Computed values

r²SCAN-L gives RhAuCd4 (space group P4/mmm) a theoretical E_g of 0.00 eV.